Simulation summary

At the r2SCAN+rVV10 level, Y2MgTe4 [R-3m, #166] shows a unit cell volume (hexagonal axes) of 682.5 Å³ and a number of atoms in the cell of 21.
According to SevenNet-l3i5 (machine-learned potential), Ni2AgCuIn2 [P3m1] has a unit cell volume of 93.71 Å³, a number of formula units Z of 1 and a volume per atom of 15.62 Å³.
At the r2SCAN+rVV10 level, ordered Hf0.5Zr0.5Se2 [C2/m, #12] shows a cell volume V (12 atoms) of 313.2 Å³.
According to HSE06 hybrid DFT, La4AlGa3O12 [P-1] has a cell volume V of 230.8 Å³, a number of formula units Z of 1 and a volume per atom of 11.54 Å³.
According to r2SCAN meta-GGA, Cu5Al2 [Cccm, #66] has a volume of the unit cell of 353.1 Å³ and a number of formula units Z of 4.
According to DFT (PBEsol), AlIn3Sb4 [Pm-3m] has a conventional cell volume (8 atoms) of 211.9 Å³ and a volume per atom of 26.48 Å³.
At the r2SCAN meta-GGA level, Hf3Co4Cu2Al3 [P-3m1] shows a cell volume (12 atoms) of 168.8 Å³.
According to DFT (PBEsol), Al2AsP [Cm] has a unit cell volume (16 atoms) of 346.4 Å³ and a volume per atom of 21.65 Å³.
At the r2SCAN meta-GGA level, BaMgTiTe4 [I-4, #82] shows a cell volume V of 529.5 Å³ and a number of formula units Z of 2.
According to r2SCAN meta-GGA, KYSn [P4/nmm, #129] has a cell volume of 239.0 Å³, a number of formula units Z of 2 and a volume per atom of 39.84 Å³.
According to r2SCAN meta-GGA, CaSnF6 [Fm-3m] has a unit-cell volume of 598.4 Å³ and a number of atoms in the cell of 32.
At the DFT (PBEsol) level, Hf2Ti2VN5 [I4/mmm, #139] shows a volume of the unit cell of 201.9 Å³ and a number of formula units Z of 2.
According to DFT (PBE), LiIn3 [P63/mmc, #194] has a volume of the conventional unit cell of 193.5 Å³ and a number of formula units Z of 2.
According to PET-MAD-S 1.6 (machine-learned potential), GeSc2SeTe3 [Imm2, #44] has a unit cell volume of 394.5 Å³ and a number of atoms in the cell of 14.
At the DFT (PBEsol) level, ZrIrAs [P-43m] shows a conventional cell volume of 236.1 Å³, a number of atoms in the cell of 12 and a volume per atom of 19.68 Å³.
At the r2SCAN meta-GGA level, Rb4Nb9O16 [C2/m, #12] shows a volume of the unit cell (Z = 4) of 1640 Å³.
At the DFT (PBE) level, LiPdH3 [Pm-3m, #221] shows a cell volume of 43.00 Å³ and a number of formula units Z of 1.
According to HSE06 hybrid DFT, Hf2MnRh [P4/mmm] has a unit cell volume of 65.44 Å³, a number of formula units Z of 1 and a volume per atom of 16.36 Å³.
According to MACE-MPA-0 (machine-learned potential), Ta2NbN5 [Cmc21, #36] has a volume of the unit cell of 415.8 Å³ and a number of formula units Z of 4.
At the DFT (PBEsol) level, tetragonal WSi2 [I4/mmm, #139] shows a unit-cell volume of 80.48 Å³ and a number of formula units Z of 2.
At the r2SCAN meta-GGA level, VRh2Ir [P4/mmm] shows a cell volume of 54.23 Å³ and a number of atoms in the cell of 4.
At the GFN1-xTB (tight binding) level, 2H-Si0.5Ge0.5 shows a unit cell volume (4 atoms) of 92.63 Å³.
According to r2SCAN meta-GGA, K4BN2Cl [P21, #4] has a volume of the unit cell of 1861 Å³ and a number of atoms in the cell of 80.
According to PET-OMat-S (machine-learned potential), Ga4BP5 [R3m] has a unit cell volume (hexagonal axes) of 568.8 Å³, a number of formula units Z of 3 and a volume per atom of 18.96 Å³.